{"formula": "ordered La2Se1.5S1.5", "sg": "Pm", "case": "1/1 SL", "xc": "DFT-PBEsol", "crystallographic density Dx [g cm⁻³]": 5.327, "nearest-neighbor distance averaged over all atoms [Å]": 2.870, "lattice parameter along the a axis [Å]": 8.047, "lattice constant b [Å]": 4.152, "c lattice constant [Å]": 8.304, "β angle of the conventional unit cell [degrees]": 92.89}
{"formula": "C15H16INO", "sg": "P-1", "xc": "r²SCAN+rVV10", "N quadrupolar coupling constant CQ (absolute value) [MHz]": 1.57, "frequency of the uppermost N NQR line [MHz]": 1.26, "electric field gradient Vzz at I [×10²¹ V/m²]": 2.48, "quadrupole asymmetry parameter for iodine": 0.32, "I quadrupolar coupling constant CQ (absolute value) [MHz]": 41.3, "frequency of the uppermost I NQR line [MHz]": 12.1}
{"formula": "Ba8Al10O41B12", "sg": "P-1", "case": "nitrogen-for-oxygen substitution, 2i Wyckoff site with reduced coordinates (0.2, 0.85, 0.33)", "xc": "r²SCAN with HSE06 band edges", "remark": "further charges may be stable", "acceptor level (0/-1) above Ev [eV]": 2.72, "acceptor level (0/-1) below Ec [eV]": 3.53}
{"formula": "In2Sn2Bi", "sg": "I4/mmm", "xc": "r²SCAN+rVV10", "compression modulus [GPa]": 48}